FeB-type titanium monosilicide [Pnma, #62], (2 1 0) face by RPBE → RPBE molecular adsorption energy of CO -0.95 eV